## trigonal CuS2Zr (No. 156)
r²SCAN results
unit cell volume (4 atoms): 72.44 Å³

## orthorhombic Ca2Cu2Ga (No. 71)
GGA-PBEsol results
unit cell volume (10 atoms): 199.7 Å³